{"formula": "CrMn2Ir", "sg": "Fm-3m", "xc": "PBEsol", "remark": "doubtful", "enthalpy of formation [eV per atom]": 0.0}
{"formula": "Ca7MnHf6N14", "sg": "R-3", "xc": "r²SCAN", "enthalpy of formation [eV per atom]": -1.7}